Crystal & Space group & System & Functional & Lowest zone-center optical phonon frequency (negative if imaginary) [cm-1] \\
\hline
C2HgN2S2 & P21/c & - & HSE06+D3(BJ) & 16.91 \\
InAl3AsSb3 & #156 & at the lattice parameters of InGa3AsSb3 & DFT-PBEsol & 30.09 \\